Simulation summary

Within LDA, K2LiSb (No. 216) is found to have a m_e* of 0.13 mₑ.

CaSiAs2 (I-42d) was studied in PBEsol, where its frequency of the lowest Γ-point optical mode (negative values denote imaginary frequencies) equals 57.96 cm⁻¹.